Li3AuO (Pm-3m) was studied in DFT-r2SCAN, where its unit cell volume equals 60.45 Å³, its number of formula units Z equals 1 and its volume per atom equals 12.09 Å³. In2GaAlSb3As (Amm2) was studied in DFT-PBEsol, where its unit cell volume equals 960.2 Å³ and its number of formula units Z equals 4. Ta3Sb5O16 (P1) was studied in DFT-r2SCAN, where its unit cell volume (24 atoms) equals 330.7 Å³. Within DFT-r2SCAN, YHg (Pm-3m) is found to have a unit cell volume of 50.91 Å³ and a number of formula units Z of 1. Within MACE-MPA-0 (machine-learned potential), BeCdSnO4 (P-42c) is found to have a unit cell volume (14 atoms) of 196.0 Å³. RbNaMgO2 (C2/c) was studied in PBEsol+D3(BJ), where its unit cell volume equals 304.3 Å³ and its number of formula units Z equals 4. Within vdW-DF-cx, IrSnSe4 (C2/m) is found to have a unit cell volume (12 atoms) of 280.2 Å³ and a volume per atom of 23.35 Å³. Within DFT-PBE, NdRuB2 (Pnma) is found to have a unit cell volume (Z = 4) of 213.6 Å³. YAl2Ge2 (P-3m1) was studied in DFT-PBEsol, where its unit cell volume (Z = 1) equals 101.6 Å³ and its volume per atom equals 20.33 Å³. Within DFT-PBEsol, ordered BaS0.5Te0.5 (R-3m) is found to have a unit cell volume (hexagonal axes, 12 atoms) of 440.2 Å³. alpha-Al2O3 (R-3c) was studied in rVV10, where its unit cell volume (hexagonal axes) equals 265.2 Å³ and its number of formula units Z equals 6. Within DFT-r2SCAN, MgCuAl (P-62m) is found to have a unit cell volume (Z = 3) of 145.1 Å³.